First-principles data

r²SCAN run on Be2B2O5 (Cmc21) finished: total spin moment = 0.00 μB per formula unit
r²SCAN run on rhombohedral Li₃Fe₃PdO₈ (R3̄m) (remark: another spin order may be lower) finished: net magnetic moment = 15.0 μB/formula unit